Computed values

Within optB88-vdW, ordered Hf₀.₂₅Ti₀.₇₅C (space group Pm3̄m, no. 221) (remark: doubtful: it includes the strain energy of another functional's geometry) is found to have a mixing enthalpy with respect to Fm3̄m TiC and Fm3̄m HfC of 48.49 meV atom⁻¹.